| Compound | Symmetry | Functional | Vibrational entropy S_vib at T = 50 K [J/(mol K)] | Vibrational entropy S_vib at T = 100 K [J/(mol K)] | Vibrational entropy S_vib at T = 200 K [J/(mol K)] | Vibrational entropy S_vib at T = 298 K [J/(mol K)] | Vibrational entropy S_vib at T = 600 K [J/(mol K)] | Vibrational entropy S_vib at T = 1000 K [J/(mol K)] |
|---|---|---|---|---|---|---|---|---|
| MgNiCoF6 | P-31c | r2SCAN+U | 8.1 | 38.7 | 118.8 | 187.2 | 328.5 | 440.1 |
| Mn2(SO4)(OH)2 | C2/c | r2SCAN+U | 13 | 50 | 122 | 184 | 324 | 446 |
| Ba2Sr2BiSbO | I4mm | r2SCAN+rVV10 | 55.3 | 135.8 | 240.8 | 307.3 | 427.0 | 515.2 |
| 2H-AgInO2 | - | DFT (r2SCAN) | 14.4 | 36.8 | 74.8 | 105.2 | 167.6 | 216.8 |